According to Stillinger-Weber (force field), Cd2SSe in P-4m2, No. 115 has a unit cell volume (4 atoms) of 105.0 Å³.
According to SevenNet-0+D3(BJ) (machine-learned potential), Hg3PO4Br in P213 has a unit cell volume of 608.0 Å³ and a number of atoms in the cell of 36.
According to DFT (PBE), CrMo7N8 in Cm, No. 8 has a unit cell volume (Z = 2) of 317.3 Å³ and a volume per atom of 9.916 Å³.
At the WC level, PbCaTe2 in P4/mmm, No. 123 shows a unit cell volume (4 atoms) of 130.3 Å³.
According to DFT (PBEsol), K2BaTa2O7 in I4/mmm has a unit cell volume of 349.7 Å³ and a number of formula units Z of 2.
At the DFT-LDA level, Hf3S4Se2 in C2/m, No. 12 shows a unit cell volume (Z = 2) of 389.5 Å³.
At the PET-OMat-S (machine-learned potential) level, AgSb in P6_3/mmc, No. 194 shows a unit cell volume (4 atoms) of 97.81 Å³ and a volume per atom of 24.45 Å³.
According to r2SCAN meta-GGA, GaAlTe2Se in Cm has a unit cell volume (10 atoms) of 300.2 Å³.